Computed values

Heusler Fe₂VGa
functional: DFT (r2SCAN)
K0: 159 GPa

YNi₂Zn₂ [I4/mmm]
functional: DFT (r2SCAN)
absorption cross section per unit volume of a small sphere in water from 400 to 700 nm: 21 μm²/μm³
absorption cross section per unit volume of a small sphere in water from 700 to 1350 nm: 4.5 μm²/μm³